Computed values

indium monoselenide (space group #140) | vdW-DF-C09 | unit-cell volume: 436.5 Å³ | number of atoms in the cell: 16 | volume per atom: 27.28 Å³